DFT results

At the r²SCAN level, GaAl3Sb4 [#8] shows a min. optical phonon freq. at Γ (imag. as negative) of 46.12 cm^-1, an orientation-averaged linear thermal expansion coefficient αL(300 K) of 4.380 10⁻⁶/K, a Grüneisen coefficient at a temperature of 300 K of 0.558, an isobaric heat capacity at room temperature of 184.08 J/(mol K) and an entropy at 298.15 K of 271.20 J/(mol K).
At the PBEsol+DMFT level, ZrNb2C2 [#71] shows an electronic specific heat coefficient Cel/T of 3.800 mJ/(mol K²).